Computed values

Formula  Space group  Case  measured  Theory  Result
cubic Laves phase ZrW2  -  +0.5% (110) biaxial strain  unstrained ZrW2 (Cu2Mg type, Fd-3m): density = 14.31 g/cm³  GGA-PBEsol  mass density 13.93 g/cm3; ⟨d_NN⟩ 2.830 Å; shortest W–neighbor distance in the first coordination shell 2.667 Å; maximum first-shell W–neighbour separation r_max 2.693 Å; ε_zz (z normal to the (110) plane) -0.464 %
tetragonal Hf3Mn2  #139  -  -  r²SCAN  mass density 11.26 g/cm3; signed distance to the hull of all other phases (positive above) 112 meV/atom; cohesion energy 5.11 eV atom⁻¹; density of states at the Fermi level 1.02 per eV per atom
LuBeAlC2  P2/m  -  -  r2SCAN+rVV10  mass density 7.06 g/cm3; cohesion energy 6.01 eV atom⁻¹
trigonal LaTiSbO6  #149  -  -  r²SCAN  mass density 5.47 g/cm3; signed distance to the hull of all other phases (positive above) 7 meV/atom; cohesion energy 5.96 eV atom⁻¹
ScAlBr6  C2  -  -  r²SCAN  mass density 3.75 g/cm3; signed distance to the hull of all other phases (positive above) 11 meV/atom; cohesion energy 3.55 eV atom⁻¹
tetragonal Mg4Ni2TiO8  #139  -  -  r2SCAN+U  mass density 4.37 g/cm3; signed distance to the hull of all other phases (positive above) 42 meV/atom
Rb2TlNbSe4  I-42m  -  -  r2SCAN+rVV10  mass density 4.92 g/cm3; signed distance to the hull of all other phases (positive above) 20 meV/atom; cohesion energy 3.80 eV atom⁻¹
tetragonal AgO  #127  -  AgO (P21/c): density = 7.483 g/cm³ (298 K)  GGA-PBE  mass density 7.20 g/cm3; signed distance to the hull of all other phases (positive above) 42 meV/atom; cohesion energy 2.88 eV atom⁻¹; density of states at the Fermi level 0.51 per eV per atom
tetragonal Ta3Mn3C  #109  -  -  r²SCAN  mass density 12.21 g/cm3; signed distance to the hull of all other phases (positive above) 20 meV/atom; cohesion energy 6.20 eV atom⁻¹; density of states at the Fermi level 0.37 per eV per atom
MgBeI4  I-4  -  -  DFT-LDA  mass density 4.41 g/cm3
tetragonal MgCoGe  #129  -  -  r²SCAN  mass density 5.69 g/cm3; cohesion energy 3.65 eV atom⁻¹; density of states at the Fermi level 0.411 per eV per atom
trigonal BaZn2(PO4)2  #147  -  -  r²SCAN  mass density 3.85 g/cm3; signed distance to the hull of all other phases (positive above) 13 meV/atom; cohesion energy 5.15 eV atom⁻¹
cubic CuBe3  #225  -  -  r2SCAN+rVV10  mass density 4.31 g/cm3; cohesion energy 4.01 eV atom⁻¹; density of states at the Fermi level 0.158 per eV per atom
tetragonal CeRh2Ag  #123  -  -  GGA-PBE  mass density 10.47 g/cm3; signed distance to the hull of all other phases (positive above) 16 meV/atom; cohesion energy 5.10 eV atom⁻¹; density of states at the Fermi level 0.72 per eV per atom
cubic YPaRu2  #225  -  -  r²SCAN  mass density 10.93 g/cm3; cohesion energy 6.16 eV atom⁻¹; density of states at the Fermi level 0.91 per eV per atom
monoclinic AlPO4  #5  -  AlPO4 (trigonal, P3121): density = 2.56 g/cm³ (single crystal, 298 K)  r²SCAN  mass density 1.96 g/cm3; cohesion energy 5.90 eV atom⁻¹